Simulation summary

r2SCAN+rVV10 predicts that a (10-11) slab of ScZrTi (P-6m2, No. 187) has a γ_surf of 1.74 J m-2.

PET-OMAD-S (machine-learned potential) gives Cu3In2 (C2/m, No. 12) a formation enthalpy of 0.05 eV/atom.

HSE06 gives Na2BiSnBr8 (P2/m, No. 10) a calculated smallest direct gap of 0.84 eV and a calculated Eg (with SOC) of 0.76 eV.

r2SCAN+rVV10 with HSE06 band edges predicts that P63/mmc MoSe2 (0001) with a Fm-3m TmN (100) overlayer (remark: 4f levels left out) has a valence-band edge of TmN above that of MoSe2 of 0.73 eV and a conduction-band edge of TmN above that of MoSe2 of 0.26 eV.

r2SCAN with spin–orbit coupling gives W2CoPt (I4/mmm, No. 139) an orbital moment μL of Pt for spins parallel to the c axis of 0.026 Bohr magnetons, an orbital magnetic moment of cobalt with spins along the a axis of 0.084 Bohr magnetons and an orbital magnetic moment of platinum with spins along the a axis of 0.030 Bohr magnetons.

r2SCAN with spin–orbit coupling gives CaMn2HfO6 (R3) a spin-only magnetisation of 0.80 T.

HSE06 with spin–orbit coupling predicts that holes in chalcopyrite MgGeSb2 has a S (600 K, doping 1e+18 cm⁻³) of 479 uV/K, a S (600 K, doping 1e+19 cm⁻³) of 292 uV/K, a S (600 K, doping 1e+20 cm⁻³) of 147 uV/K and a S (600 K, doping 1e+21 cm⁻³) of 51 uV/K.

PBEsol gives MgPt2Si2 (C2/m, No. 12) a DOS within ~0.2 eV of EF of 0.275 states/eV per atom, a polycrystalline shear modulus in the Voigt-Reuss-Hill approximation of 57.46 GPa, a Young's modulus (Voigt–Reuss–Hill average) of 152.5 GPa, a Hill-averaged Poisson ratio of 0.327, a polycrystalline longitudinal sound velocity of 4.836 km/s and a transverse wave speed cT in a polycrystalline solid of 2.452 km/s.

r2SCAN+rVV10 gives CsRb2CeI8 (P2/m, No. 10) a formation enthalpy of -1.44 eV/atom.

r2SCAN+rVV10 predicts that an I4/mmm WSi2 (110)/Cmc21 Cs2S3 (110) stack (remark: this method failed a lab check: work of separation) has a work of separation per unit area of 0.68 J m-2.

revPBE+D3 gives Cs2Hg6S7 (P42nm, No. 102) a formation enthalpy of -0.44 eV/atom.

r2SCAN with HSE06 band edges gives the C49-TiSi2/Si (111) metal-semiconductor junction, with interfacial Cl (remark: this method failed its lab check) an Ec − EF at the interface of 0.41 eV and an EF − Ev at the interface of 0.71 eV.

r2SCAN predicts that IrPt4Cu3 (I4/mmm, No. 139) has a DOS(EF) of 0.51 per eV per atom.

r2SCAN with spin–orbit coupling gives holes in BaCa2As2 (P-3m1, No. 164) a maximum power factor per unit relaxation time (PF/τ) at 300 K of 20 ×10¹⁰ W/(m K² s), a maximum power factor per unit relaxation time (PF/τ) at 600 K of 27 ×10¹⁰ W/(m K² s) and a maximum power factor per unit relaxation time (PF/τ) at 900 K of 28 ×10¹⁰ W/(m K² s).

LDA gives In3Sc2P5 (R-3m, No. 166) a DOS within ~0.2 eV of EF of 0.242 states/eV per atom.

r2SCAN+rVV10 gives La6P5Te (C2/m, No. 12) an elastic stiffness constant C46 of 20.1 GPa.

r2SCAN gives a random alloy of NiRhSi (Pnma) a ΔH_mix of -2.6 meV atom⁻¹, a mixing enthalpy interaction parameter of -0.015 eV per shared site, a crystallographic density Dx of 8.71 g/cc and a volume in excess of the Vegard's law prediction of 1.7 %.

HSE06 with spin–orbit coupling predicts that holes in PbZrO3 (Amm2) has a maximum power factor per unit relaxation time (PF/τ) at 300 K of 8.9 ×10¹⁰ W/(m K² s), a maximum power factor per unit relaxation time (PF/τ) at 600 K of 28 ×10¹⁰ W/(m K² s) and a maximum power factor per unit relaxation time (PF/τ) at 900 K of 52 ×10¹⁰ W/(m K² s).

r2SCAN predicts that MgIn8 (I4/mmm, No. 139) has a reflectance at 450 nm of 91 %, a reflectance at 550 nm of 91 %, a reflectance at 633 nm of 90 % and a reflectance at 650 nm of 90 %.

r2SCAN predicts that La2Pd3PtAl4 (P-4m2, No. 115) has an interband imaginary permittivity ε″ at 3 eV of 5.2 and an interband imaginary permittivity ε″ at 5 eV of 6.5.

r2SCAN gives MgAl2TeO6 (C2/c, No. 15) (at T = 600 K) a lattice contribution to the thermal conductivity of 4.8 W/mK, a lattice thermal conductivity without isotope scattering of 4.8 W/mK, a κ_lat (grain size 100 nm) of 3.6 W/mK, a phononic thermal diffusivity of 1.5 mm²/s, a ρc_v of 3.24 MJ/(m³ K) and an anharmonic linewidth/frequency (heat-capacity-weighted, %) of 3.1.

r2SCAN+rVV10 gives C7H7ClO2S (P21/c) a closest C–H contact distance of 1.08 Å, a closest C–O contact distance of 1.36 Å, a closest C–S contact distance of 1.71 Å and a closest C–Cl contact distance of 1.80 Å.

r2SCAN+U gives gillardite (Cu3Ni(OH)6Cl2) a root-mean-square displacement of Cu along one axis at 298 K of 0.094 Å, a root-mean-square displacement of Ni along one axis at 298 K of 0.086 Å, a root-mean-square displacement of O along one axis at 298 K of 0.095 Å, a root-mean-square displacement of H along one axis at 298 K of 0.155 Å and a root-mean-square displacement of Cl along one axis at 298 K of 0.116 Å.

r2SCAN predicts that BaMg4AgIn2 (R-3m, No. 166) has a closest Mg–Ag contact distance of 2.66 Å, a closest Mg–In contact distance of 2.85 Å and a closest Ba–Mg contact distance of 3.68 Å.

r2SCAN gives Hf3Ir2PdZnIn2 (Amm2, No. 38) a reflectance at 589 nm of 50.91 %, a refractive index at a wavelength of 589 nm of 3.967, a k at 589 nm of 2.766, a refractive index at a wavelength of 193 nm of 1.467 and a k at 193 nm of 2.364.

r2SCAN gives ZnGa2Sn (Cmcm) a crystallographic density Dx of 6.76 g/cc.

r2SCAN predicts that Ba2Pd6BP (R-3m, No. 166) (remark: metallic, and in good metals electrons carry most of the heat) has a bulk modulus divided by modulus of rigidity of 4.72, a longitudinal elastic wave velocity (vl) of 3.97 km/s, a S-wave velocity VS of 1.61 km/s, a mean acoustic wave velocity of 1.83 km/s, a Debye temperature (ΘD) of 204 K and a theoretical minimum κL of 0.56 W/mK.

r2SCAN predicts that Ca2Mg6Zn3 (P-62m, No. 189) has an interband imaginary permittivity ε″ at 3 eV of 6.2 and an interband imaginary permittivity ε″ at 5 eV of 2.3.

r2SCAN+rVV10 gives Ca2PbGeCl8 (P2/m, No. 10) a formation enthalpy of -1.96 eV/atom.

r2SCAN gives CaCo4P2 (P42/mnm, No. 136) (remark: With all its spins parallel, the crystal lies 0.32 meV per spin above this order in r2SCAN, which is far less than in the model. So its spins don't follow the model, and none of these values can be relied on) an average spin moment per Co atom including induced moments of 1.1 Bohr magnetons.

r2SCAN gives SrMgO2 (Pnma, No. 62) a formation enthalpy of -2.87 eV/atom.

r2SCAN predicts that Cs2GeP4O13 (P-1, No. 2) has an energy above the convex hull of 0.0 meV atom⁻¹, an energy of cohesion of 5.12 eV/atom and a crystallographic density Dx of 3.61 g/cc. Measurements on Cs2GeP4O13 (P-1) find a density of 3.66 g/cm³ (triclinic, single crystal, 298 K, calculated from X-ray cell, single-crystal X-ray diffraction).